{"formula": "Cr₂NiPtN", "sg": "P4/mmm, #123", "xc": "DFT (r2SCAN)", "remark": "doubtful: the cell and its end members may not have kept one structure", "enthalpy of mixing ΔH_mix from the Pm-3m end members Ni₃PtN and Cr₃PtN [meV/atom]": -168.2}